LaCu$_{3}$Sb$_{2}$ (P-3m1, trigonal)
functional: r2SCAN+rVV10
cell volume: 119.9 Å³
number of formula units Z: 1
volume per atom: 19.99 Å³

zinc-blende indium nitride
functional: SCAN
cell volume (Z = 4): 124.4 Å³

Li$_{2}$ScInBr$_{6}$ (Cmc2$_{1}$, orthorhombic)
functional: r2SCAN+rVV10
cell volume: 1075 Å³
number of formula units Z: 4
volume per atom: 26.88 Å³

Ga$_{2}$AlNSb$_{2}$ (I-4m2, tetragonal)
functional: LDA
cell volume (12 atoms): 232.5 Å³

alpha-molybdenum diboride (P6/mmm, hexagonal)
functional: PBEsol
cell volume: 25.83 Å³
number of formula units Z: 1
volume per atom: 8.611 Å³

HgZn$_{5}$S$_{6}$ (C222, orthorhombic)
functional: PET-MAD-S 1.6 (machine-learned potential)
cell volume (24 atoms): 493.5 Å³
volume per atom: 20.56 Å³

Cu3Ag (I4/mmm)
functional: PET-OMAD-S (machine-learned potential)
cell volume: 101.5 Å³
number of atoms in the cell: 8
volume per atom: 12.69 Å³

GaMo$_{4}$S$_{8}$ (F-43m, cubic)
functional: PBEsol
cell volume (Z = 4): 903.2 Å³

Sr$_{3}$SnH$_{2}$ (Cmcm, orthorhombic)
functional: r2SCAN+rVV10
cell volume (Z = 4): 639.8 Å³
volume per atom: 26.66 Å³

LaZn3C2 (P6/mmm)
functional: PET-OMat-S (machine-learned potential)
cell volume: 84.44 Å³
number of formula units Z: 1

Bi6Cu3S10I (Pnma)
functional: OFR2
cell volume (80 atoms): 1876 Å³
volume per atom: 23.45 Å³

Pb7SSe3Te3 (Cm)
functional: LDA
cell volume (28 atoms): 808.1 Å³

ordered Hg$_{0.25}$Cd$_{0.75}$Te (Pmm2, orthorhombic)
functional: PET-MAD-S 1.6 (machine-learned potential)
cell volume: 282.2 Å³
number of atoms in the cell: 8
volume per atom: 35.27 Å³

ordered AlAs$_{0.8}$Sb$_{0.2}$ (R3m, rhombohedral)
functional: r2SCAN
cell volume (hexagonal axes): 723.8 Å³
number of atoms in the cell: 30

In$_{4}$AlSb$_{5}$ (Imm2, orthorhombic)
functional: PET-OMAD-S (machine-learned potential)
cell volume: 667.9 Å³
number of formula units Z: 2

LaRhGe$_{3}$ (I4mm, tetragonal)
functional: SevenNet-0 (machine-learned potential)
cell volume (Z = 2): 203.0 Å³